- La₂InBi₄ (space group P4̄m2): r2SCAN+rVV10 conventional cell volume 228.9 Å³, number of atoms in the cell 7
- Ru₂OsAl₆ (space group C222): hybrid DFT (HSE06) unit cell volume (18 atoms) 246.4 Å³
- TaSbO₅ (space group P2/m): DFT (PBE) unit cell volume (14 atoms) 198.1 Å³
- Pd₂AuIn (space group I4/mmm): DFT (r2SCAN) conventional cell volume (16 atoms) 266.4 Å³, volume per atom 16.65 Å³
- FeCoGa (space group P3̄m1): DFT (r2SCAN) cell volume V (Z = 2) 71.76 Å³, volume per atom 11.96 Å³
- FeCr₂O₆ (space group P4₂/mnm): r2SCAN+U unit-cell volume (18 atoms) 175.1 Å³
- LaRu₄Sb₁₂ (space group Im3̄): BLYP volume of the unit cell (Z = 2) 884.3 Å³
- Tl13Sb5O2 (space group P-1): DFT (r2SCAN) unit-cell volume 1227 Å³, number of atoms in the cell 40